First-principles data

Crystal, Symmetry, Theory, Result
Al4NiPtRh2, R-3m, HSE06, volume of the unit cell (hexagonal axes) 315.1 Å³; number of formula units Z 3
Al2Mg3Se6, R-3m, r2SCAN+rVV10, volume of the unit cell (hexagonal axes) 746.5 Å³; number of atoms in the cell 33; volume per atom 22.62 Å³
Ga2CaSi2, P63/mmc, LDA, volume of the unit cell (Z = 2) 199.6 Å³; volume per atom 19.96 Å³
BSeCl, P63mc, r2SCAN+rVV10, volume of the unit cell (Z = 2) 113.2 Å³
HgLi4Sb2, R-3m, r2SCAN+rVV10, volume of the unit cell (hexagonal axes) 429.4 Å³; number of formula units Z 3
CaMnP2O8, C2/m, r2SCAN+U, volume of the unit cell (24 atoms) 277.2 Å³
Ge3N4, I-43d, PBEsol, volume of the unit cell 315.5 Å³; number of atoms in the cell 28; volume per atom 11.27 Å³
MnTiAsBi, P3m1, MACE-MPA-0 (machine-learned potential), volume of the unit cell 80.33 Å³; number of atoms in the cell 4